Computed values

## Ti₃GaO (space group #63)
r2SCAN meta-GGA results
cell volume V (20 atoms): 268.4 Å³

## CsNbMoN₄ (space group #159)
r2SCAN meta-GGA results
cell volume V: 297.2 Å³
number of atoms in the cell: 14